DFT results

germanium diselenide (I-42d), carriers: holes
functional: HSE06
hole mass mh along the lowest-mass direction with the HSE06 hybrid functional: 0.50 m_0
largest principal hole effective mass (HSE06): 1.01 m_0
assured valence-band density of states effective mass at the HSE06 level: 0.72 m_0
Nv*K* for holes (HSE06): 0.9
assured hole complexity factor calculated with the HSE06 hybrid functional: 0.9
minimum vertical separation between the two highest valence bands near the VBM (HSE06): 0.29 eV